Simulation summary

| formula | space group | method | volume of the conventional unit cell [Å³] | number of formula units Z | volume per atom [Å³] |
|---|---|---|---|---|---|
| tetragonal Ca2Ba2Sb2O | I4/mmm, no. 139 | r²SCAN+rVV10 | 420.3 | 2 | 30.02 |